Calculated properties

hcp elemental cadmium, -1.5% uniaxial strain along [11-20] by r²SCAN (remark: without LO-TO splitting) => ω$_{max}$(Γ) 87 cm-1
K$_2$BaHfW$_2$O$_9$ (P3m1, #156) by r²SCAN => enthalpy of formation -2.7 eV atom⁻¹
Al$_5$As$_4$Sb (R3m, #160) by PBEsol (remark: doubtful) => static relative permittivity 12
TiSn(BO3)2 (R-3) by r²SCAN (remark: has imaginary modes) => electronic contribution to the dielectric constant 5.33, real part of the refractive index 2.31, refractive index anisotropy (Δn) 0.055, electronic zero-frequency reflectivity R(0) 0.157, electronic polarizability α$_e$ 15.7 Å³ per formula unit, frequency of the highest polar LO mode 1351 cm-1